Calculated properties

GaNbO4 [Pnc2], free holes by HSE06 + spin-orbit coupling => Seebeck coefficient at 600 K (doping 1e+18 per cm³) 749 μV/K, Seebeck coefficient at 600 K (doping 1e+19 per cm³) 551 μV/K, Seebeck coefficient at 600 K (doping 1e+20 per cm³) 352 μV/K, Seebeck coefficient at 600 K (doping 1e+21 per cm³) 159 μV/K
AgAuTeSe3 [P21/m], holes by HSE06 + spin-orbit coupling => Seebeck coefficient at 600 K (doping 1e+18 per cm³) 127 μV/K, Seebeck coefficient at 600 K (doping 1e+19 per cm³) 290 μV/K, Seebeck coefficient at 600 K (doping 1e+20 per cm³) 139 μV/K, Seebeck coefficient at 600 K (doping 1e+21 per cm³) 52 μV/K
Ba2H3Br [P-3m1], electrons in the conduction band by r²SCAN + spin-orbit coupling => Seebeck coefficient at 600 K (doping 1e+18 per cm³) -619 μV/K, Seebeck coefficient at 600 K (doping 1e+19 per cm³) -421 μV/K, Seebeck coefficient at 600 K (doping 1e+20 per cm³) -230 μV/K, Seebeck coefficient at 600 K (doping 1e+21 per cm³) -88 μV/K
beta-CuI [P-3m1], electrons in the conduction band by HSE06 + spin-orbit coupling => Seebeck coefficient at 600 K (doping 1e+18 per cm³) -406 μV/K, Seebeck coefficient at 600 K (doping 1e+19 per cm³) -216 μV/K, Seebeck coefficient at 600 K (doping 1e+20 per cm³) -75 μV/K
Sr6YGa(BO3)6 [R-3], electrons by HSE06 + spin-orbit coupling => Seebeck coefficient at 600 K (doping 1e+18 per cm³) -498 μV/K, Seebeck coefficient at 600 K (doping 1e+19 per cm³) -303 μV/K, Seebeck coefficient at 600 K (doping 1e+20 per cm³) -128 μV/K
ZnIn2SnP4 [I-42m], electrons in the conduction band by r²SCAN + spin-orbit coupling => Seebeck coefficient at 600 K (doping 1e+18 per cm³) -299 μV/K, Seebeck coefficient at 600 K (doping 1e+19 per cm³) -145 μV/K, Seebeck coefficient at 600 K (doping 1e+20 per cm³) -101 μV/K
Ba2SrS3 [P-3m1], free holes by HSE06 + spin-orbit coupling => Seebeck coefficient at 600 K (doping 1e+18 per cm³) 692 μV/K, Seebeck coefficient at 600 K (doping 1e+19 per cm³) 495 μV/K, Seebeck coefficient at 600 K (doping 1e+20 per cm³) 304 μV/K, Seebeck coefficient at 600 K (doping 1e+21 per cm³) 152 μV/K
CaSn2O4 [Imma], free holes by HSE06 + spin-orbit coupling => Seebeck coefficient at 600 K (doping 1e+18 per cm³) 644 μV/K, Seebeck coefficient at 600 K (doping 1e+19 per cm³) 446 μV/K, Seebeck coefficient at 600 K (doping 1e+20 per cm³) 254 μV/K, Seebeck coefficient at 600 K (doping 1e+21 per cm³) 96 μV/K
ScNbO4 [Pnc2], electrons in the conduction band by r²SCAN + spin-orbit coupling => Seebeck coefficient at 600 K (doping 1e+18 per cm³) -789 μV/K, Seebeck coefficient at 600 K (doping 1e+19 per cm³) -591 μV/K, Seebeck coefficient at 600 K (doping 1e+20 per cm³) -394 μV/K, Seebeck coefficient at 600 K (doping 1e+21 per cm³) -204 μV/K
Pb2Sb2O7 [Ima2], holes by HSE06 + spin-orbit coupling => Seebeck coefficient at 600 K (doping 1e+18 per cm³) 788 μV/K, Seebeck coefficient at 600 K (doping 1e+19 per cm³) 590 μV/K, Seebeck coefficient at 600 K (doping 1e+20 per cm³) 392 μV/K, Seebeck coefficient at 600 K (doping 1e+21 per cm³) 194 μV/K
SbTeI [C2/m], electrons in the conduction band by HSE06 + spin-orbit coupling => Seebeck coefficient at 600 K (doping 1e+18 per cm³) -488 μV/K, Seebeck coefficient at 600 K (doping 1e+19 per cm³) -292 μV/K, Seebeck coefficient at 600 K (doping 1e+20 per cm³) -124 μV/K, Seebeck coefficient at 600 K (doping 1e+21 per cm³) -40 μV/K
Hg2(H4TeO6)(H6TeO6)·2H2O [P-1], electrons by r²SCAN + spin-orbit coupling => Seebeck coefficient at 600 K (doping 1e+18 per cm³) -669 μV/K, Seebeck coefficient at 600 K (doping 1e+19 per cm³) -471 μV/K, Seebeck coefficient at 600 K (doping 1e+20 per cm³) -274 μV/K, Seebeck coefficient at 600 K (doping 1e+21 per cm³) -88 μV/K
Y4C3 [I-43d], electrons in the conduction band by r²SCAN + spin-orbit coupling (remark: The undoped crystal's own electrons and holes change the coefficient by 10 μV/K or more up to 10¹⁸ per cm³ at 900 K, and the second set's often at heavier doping and lower temperature too. Those values hang on the gap, and on giving electrons and holes the same relaxation time. r2SCAN usually makes a gap too narrow. HSE06 gives these bands a gap of 1.13 eV) => Seebeck coefficient at 600 K (doping 1e+18 per cm³) -555 μV/K, Seebeck coefficient at 600 K (doping 1e+19 per cm³) -360 μV/K, Seebeck coefficient at 600 K (doping 1e+20 per cm³) -179 μV/K, Seebeck coefficient at 600 K (doping 1e+21 per cm³) -68 μV/K
Au2O3 [Fdd2], electrons in the conduction band by HSE06 + spin-orbit coupling => Seebeck coefficient at 600 K (doping 1e+18 per cm³) -674 μV/K, Seebeck coefficient at 600 K (doping 1e+19 per cm³) -476 μV/K, Seebeck coefficient at 600 K (doping 1e+20 per cm³) -284 μV/K, Seebeck coefficient at 600 K (doping 1e+21 per cm³) -121 μV/K
AgP3Se6 [C2], free holes by r²SCAN + spin-orbit coupling (remark: The undoped crystal's own electrons and holes change the coefficient by 10 μV/K or more up to 10¹⁸ per cm³ at 900 K, and the second set's often at heavier doping and lower temperature too. Those values hang on the gap, and on giving electrons and holes the same relaxation time. r2SCAN usually makes a gap too narrow. HSE06 gives these bands a gap of 1.38 eV) => Seebeck coefficient at 600 K (doping 1e+18 per cm³) 574 μV/K, Seebeck coefficient at 600 K (doping 1e+19 per cm³) 378 μV/K, Seebeck coefficient at 600 K (doping 1e+20 per cm³) 199 μV/K, Seebeck coefficient at 600 K (doping 1e+21 per cm³) 87 μV/K
BaTiF6 [R-3m], electrons by r²SCAN + spin-orbit coupling (remark: The electrons are so heavy that they may hop rather than move in bands, which the calculation assumes) => Seebeck coefficient at 600 K (doping 1e+18 per cm³) -852 μV/K, Seebeck coefficient at 600 K (doping 1e+19 per cm³) -653 μV/K, Seebeck coefficient at 600 K (doping 1e+20 per cm³) -455 μV/K, Seebeck coefficient at 600 K (doping 1e+21 per cm³) -256 μV/K